trigonal Bi2 Co1 O6 (No. 162) by r²SCAN → unit cell volume (Z = 1) 113.0 Å³
orthorhombic B2 Mn1 Mo2 (No. 71) by r²SCAN → unit cell volume 105.6 Å³, number of atoms in the cell 10
ZrFeNiPd3 (R3m) by PET-OMat-S (machine-learned potential) → cell volume (hexagonal axes, Z = 3) 281.6 Å³, volume per atom 15.65 Å³
CaEu2Al6Ge6 (P-31m) by GGA-PBEsol → cell volume V 319.4 Å³, number of formula units Z 1
Mg2CdZnO4 (P3m1) by MACE-MPA-0+D3(BJ) (machine-learned potential) → cell volume V (8 atoms) 103.9 Å³, volume per atom 12.99 Å³
orthorhombic Se1 Te1 Zn2 (No. 59) by PET-OMAD-S (machine-learned potential) → unit cell volume 164.1 Å³, number of formula units Z 2, volume per atom 20.52 Å³
orthorhombic Au1 Cu2 Pd6 Sn3 (No. 47) by r²SCAN → unit-cell volume (Z = 1) 190.3 Å³, volume per atom 15.85 Å³
Hf12In3Al (P4/mmm) by r²SCAN → unit cell volume 338.4 Å³, number of formula units Z 1
cubic Fe1 In4 (No. 229) by HSE (remark: doubtful) → volume of the unit cell (Z = 2) 246.0 Å³, volume per atom 24.60 Å³
trigonal nickel diselenide (NiSe2) (No. 164) by r2SCAN+rVV10 → volume of the unit cell 54.12 Å³, number of atoms in the cell 3
cubic H2 Na6 Se1 Te1 (No. 225) by r2SCANh → unit cell volume (Z = 4) 778.3 Å³, volume per atom 19.46 Å³
YBH (Cmcm) by r2SCAN+rVV10 → volume of the unit cell (Z = 4) 145.8 Å³, volume per atom 12.15 Å³
monoclinic Cu2 Hg1 S2 Se2 Sn1 (No. 5) by HISS → cell volume (Z = 2) 365.3 Å³
orthorhombic lanthanum sulfide chloride (LaSCl) (No. 62) by r²SCAN → unit cell volume (Z = 4) 288.7 Å³
hexagonal N2 W1 Zr1 (No. 187) by GGA-PBEsol → conventional cell volume (4 atoms) 43.77 Å³
hexagonal Cu1 Se2 Ti3 Zr3 (No. 189) by SevenNet-0 (machine-learned potential) → cell volume 160.9 Å³, number of atoms in the cell 9
antiperovskite Nd3AlC by r²SCAN → volume of the unit cell 132.8 Å³, number of atoms in the cell 5
cubic Pt3 Tl1 (No. 221) by r2SCAN+rVV10 → unit cell volume (Z = 1) 66.16 Å³
orthorhombic Cd1 Cs1 Rb1 Se4 Si1 (No. 23) by r2SCAN+rVV10 → unit cell volume (Z = 2) 480.5 Å³
MnPtF6 (Fm-3m) by r²SCAN → unit cell volume (Z = 4) 503.4 Å³, volume per atom 15.73 Å³
orthorhombic Cd1 Co1 F4 (No. 65) by RPBE → volume of the conventional unit cell (12 atoms) 176.3 Å³, volume per atom 14.69 Å³
monoclinic magnesium metagermanate (MgGeO3) (No. 12) by GGA-PBE → unit cell volume 218.2 Å³, number of atoms in the cell 20, volume per atom 10.91 Å³
tetragonal bismuth oxide (Bi2O3) (No. 84) by r²SCAN → cell volume V 177.7 Å³, number of atoms in the cell 10, volume per atom 17.77 Å³
rhombohedral Cd1 F8 Rb3 Tl3 (No. 166) by r²SCAN → unit cell volume (hexagonal axes, 45 atoms) 1009 Å³, volume per atom 22.43 Å³
rhombohedral potassium metaarsenate (KAsO3) (No. 148) by r²SCAN → unit cell volume (hexagonal axes, Z = 6) 394.4 Å³
hexagonal Al1 Ba6 Bi1 Sb1 (No. 174) by r²SCAN → unit cell volume (Z = 1) 394.2 Å³
Sr2CuO4 (I4/mmm) by r²SCAN → unit cell volume (Z = 2) 181.7 Å³
rhombohedral Al4 Cu1 Ru1 (No. 166) by r²SCAN → cell volume V (hexagonal axes) 293.2 Å³, number of formula units Z 3
In2PAs (Pmn21) by r²SCAN → unit cell volume (8 atoms) 216.6 Å³, volume per atom 27.08 Å³
hexagonal dihafnium sulfide (Hf2S) (No. 194) by GGA-PBEsol → unit-cell volume (Z = 2) 113.1 Å³, volume per atom 18.85 Å³
monoclinic lead cyanamide (PbCN2) (No. 12) by r2SCAN+rVV10 → unit cell volume (Z = 4) 257.4 Å³
zircon-type yttrium chromate(V) by PBE0 → volume of the unit cell 314.2 Å³, number of atoms in the cell 24, volume per atom 13.09 Å³